Simulation summary

With rev-vdW-DF2, we obtain for a sheet of FePS3 (C2/m) (2 layers) a cleavage energy of 0.33 J/m².

Calculations on an ultrathin sheet of BiSbSeTe2 (C2/m) (1-layer-thick film) with PBE+D3(BJ) yield a cleavage energy of 0.44 J/m².

With LDA, we obtain for an ultrathin sheet of BiLaOS2 (P4/nmm) (thickness of 2 layers) a cleavage energy of 0.53 J/m².

With LDA+U, we obtain for an ultrathin sheet of Cl3Cr2F3 (R3) (1-layer-thick film) a cleavage energy of 0.25 J/m².

With PBE+D3(BJ), we obtain for an ultrathin sheet of MoSeTe (P-3m1) (thickness of 2 layers) a cleavage energy of 0.56 J/m².

With PBE+D3(BJ), we obtain for an ultrathin sheet of ordered In0.5Ga0.5Se (P-3m1) (1-layer-thick film) a cleavage energy of 0.30 J/m².

Calculations on an ultrathin sheet of ordered GaSe0.5S0.5 (P-3m1) (thickness of 3 layers) with PET-OMAD-S+D3(BJ) (machine-learned potential) yield a cleavage energy of 0.48 J/m².

Calculations on an ultrathin sheet of carbon (R-3m) (thickness of 2 layers) with rVV10 yield a cleavage energy of 0.46 J/m².